DFT results

potassium tritelluride [Pnma, no. 62]
functional: r2SCAN+rVV10
lattice thermal conductivity along the most conductive direction at room temperature (BTE, r2SCAN): 0.56 W/(m K)